r²SCAN+U predicts that rhombohedral lanthanum cobaltite has a cell volume V (hexagonal axes) of 334.8 Å³ and a number of formula units Z of 6. MACE-MPA-0 (machine-learned potential) gives ScCu4ZnAl2 in P4/mmm, #123 a cell volume V of 113.6 Å³ and a number of formula units Z of 1. SCAN gives CsCl-type CsI in Pm-3m a cell volume V (2 atoms) of 96.64 Å³. HSE gives cubic barium zirconate a cell volume V (Z = 1) of 73.67 Å³. GGA-PBE predicts that Mg(HCO2)2 in I-42d has a cell volume V (Z = 4) of 1365 Å³. HSE12 gives SrSn2Te3 in P-3m1 a cell volume V of 205.1 Å³ and a number of formula units Z of 1. GGA-PBE predicts that Ti (titanium) in Im-3m, #229 has a cell volume V of 34.47 Å³, a number of atoms in the cell of 2 and a volume per atom of 17.23 Å³. r²SCAN gives LaCd3Bi3 in R3m, #160 a cell volume V (hexagonal axes, 21 atoms) of 709.2 Å³.